DFT results

Formula & Space group & Case & Method & Association energy for (Ba_{Hf}-Ti_{Hf})^-2 formed from Ba_{Hf}^-2 + Ti_{Hf}^0 (energy cost of separating the pair) [eV] & Association energy for (Ba_{Hf}-Ti_{Hf})^-3 formed from Ba_{Hf}^-2 + Ti_{Hf}^-1 (energy cost of separating the pair) [eV] \\
\hline
monoclinic hafnia & P2_1/c & Ti_{Hf}–Ba_{Hf} & PBE0 & 0.80 & 0.04 \\